{"formula": "In1 Rb1 Te2", "sg": "I4/mcm", "xc": "r2SCAN and r2SCAN+rVV10", "static k value": 9}